First-principles data

compound & symmetry & method & result \\
\hline
BiScSe2Te & R3m & PBE+D3(BJ) & unit cell volume (hexagonal axes) 823.4 Å³; number of formula units Z 6 \\
NiO4Pt & P2/m & rev-vdW-DF2 & unit-cell volume (6 atoms) 65.26 Å³ \\
CaHgSiSr3 & P21/m & r2SCAN & cell volume (12 atoms) 407.9 Å³; volume per atom 33.99 Å³ \\
TiZnZr & I4mm & PET-OMat-S (machine-learned potential) & unit-cell volume 110.5 Å³; number of atoms in the cell 6; volume per atom 18.42 Å³ \\
Ag2Mo9Se11Tl2 & C2/c & HSE06 & conventional cell volume (Z = 4) 2116 Å³ \\
Ag2Se4TiZn & C2 & r2SCAN & unit cell volume 400.8 Å³; number of formula units Z 2; volume per atom 25.05 Å³ \\
PTi3 & Cmcm & r2SCAN & volume of the conventional unit cell (Z = 4) 247.2 Å³; volume per atom 15.45 Å³ \\
Br6PdS2 & P-1 & r2SCAN+rVV10 & unit cell volume 254.5 Å³; number of atoms in the cell 9; volume per atom 28.28 Å³ \\